First-principles data

[DFT (r2SCAN)] ordered ScTe₀.₅Se₀.₅ (space group P1): relative energy taking the R3m atomic ordering with 40% unlike-species pairs as zero = 61.22 meV per atom